Simulation summary

| formula | space group | case | method | lowest Γ-point phonon frequency excluding acoustic modes (imaginary reported as negative) [cm-1] | direction-averaged optical dielectric constant | static refractive index n(0) averaged over directions |
|---|---|---|---|---|---|---|
| MgZnHgO3 | P2/m | +2% uniaxial strain along [001], other dimensions held | r²SCAN | 66.44 | 5.599 | 2.366 |